Calculated properties

[r²SCAN] monoclinic Nb6C5 [C2/m]: (ρλ)_max (worst transport axis) = 20.3 ×10⁻¹⁶ Ω m²